Simulation summary

Task: estimate the PET-OMat-S (machine-learned potential) result for orthorhombic Pd4Ni2Si3 (Amm2).
Answer: unit cell volume 239.8 Å³, number of formula units Z 2 and volume per atom 13.32 Å³